DFT results

DFT (LDA) gives titanium(IV) sulfide (space group Pa-3, cubic) a volume of the unit cell of 204.6 Å³ and a number of atoms in the cell of 12.